First-principles data

* MnNi3CuO5 (No. 8): r²SCAN+U unit-cell volume (Z = 2) 192.0 Å³
* MnK4SbCl3 (No. 129): PBE cell volume V 574.4 Å³, number of formula units Z 2
* TiTl3Sb3S8 (No. 166): r²SCAN+rVV10 cell volume V (hexagonal axes) 1155 Å³, number of formula units Z 3
* HgNa2O2 (No. 139): PBE unit-cell volume 162.4 Å³, number of formula units Z 2
* NaTlWCl6 (P-31c): r²SCAN+U+rVV10 unit cell volume 525.6 Å³, number of formula units Z 2
* Zn4HgCdSe2Te4 (No. 5): MACE-MPA-0 (machine-learned potential) unit cell volume (24 atoms) 719.0 Å³, volume per atom 29.96 Å³
* V2WNbGe2 (No. 99): HSE06 unit cell volume 88.34 Å³, number of atoms in the cell 6, volume per atom 14.72 Å³
* SnSc4GeN (No. 63): r2SCAN unit cell volume 542.4 Å³, number of atoms in the cell 28
* RhZr (Pm-3m): PBEsol unit cell volume (Z = 1) 34.43 Å³
* Zr6ScMgSi8 (No. 5): PET-OMAD-S (machine-learned potential) unit cell volume (32 atoms) 554.5 Å³
* HfSi2O6 (C222): PET-MAD-S 1.6+D3(BJ) (machine-learned potential) volume of the unit cell 301.4 Å³, number of formula units Z 2, volume per atom 16.74 Å³
* FrHBrCl (Pm): r²SCAN+rVV10 volume of the unit cell (4 atoms) 148.0 Å³, volume per atom 37.01 Å³
* In3Au2Y (No. 26): r2SCAN cell volume (12 atoms) 271.0 Å³, volume per atom 22.58 Å³
* trirutile-type FeCoLiF6 (No. 102): r²SCAN+U volume of the conventional unit cell 198.9 Å³, number of atoms in the cell 18
* NiCr2B2 (No. 71): r2SCAN unit cell volume (Z = 2) 86.68 Å³, volume per atom 8.668 Å³
* Cr4Nb3TaB8 (No. 8): r2SCAN unit cell volume 315.9 Å³, number of formula units Z 2
* TaAgF6 (No. 132): PBEsol volume of the conventional unit cell 236.5 Å³, number of atoms in the cell 16, volume per atom 14.78 Å³
* Al5N2P3 (No. 160): HSE06 unit cell volume (hexagonal axes) 482.3 Å³, number of atoms in the cell 30
* C15 ScAl2 (Fd-3m): HSEsol conventional cell volume 425.3 Å³, number of formula units Z 8
* LaBa2AsO6 (No. 225): r2SCAN volume of the unit cell 594.1 Å³, number of atoms in the cell 40, volume per atom 14.85 Å³
* TaZr2Ge6 (No. 21): PBEsol cell volume (Z = 2) 305.1 Å³
* TiCoYI7 (No. 13): r²SCAN+U+rVV10 unit-cell volume 2921 Å³, number of formula units Z 8
* AlNi3Sc3 (No. 63): r2SCAN volume of the conventional unit cell (28 atoms) 452.8 Å³
* hcp Hf (No. 194): PBEsol cell volume (2 atoms) 43.19 Å³, volume per atom 21.60 Å³
* Cu3Nd3Sb4 (No. 220): HSEsol unit-cell volume 894.0 Å³, number of atoms in the cell 40, volume per atom 22.35 Å³
* NiCuBaP2 (No. 119): PBEsol unit cell volume 184.3 Å³, number of formula units Z 2, volume per atom 18.43 Å³
* D03 NiFe3: r2SCAN unit cell volume 185.2 Å³, number of atoms in the cell 16
* AlScIn4As5N (No. 156): r2SCAN cell volume 302.1 Å³, number of formula units Z 1
* Al2InP3 (No. 156): PET-OMat-S+D3(BJ) (machine-learned potential) volume of the conventional unit cell (6 atoms) 131.4 Å³
* GaAu2RhSc4 (No. 166): MACE-MPA-0 (machine-learned potential) volume of the conventional unit cell (hexagonal axes, 24 atoms) 453.6 Å³
* Ti2CN (No. 12): PBE unit-cell volume 236.4 Å³, number of formula units Z 6
* ScYCSe (No. 186): LDA conventional cell volume (Z = 2) 137.7 Å³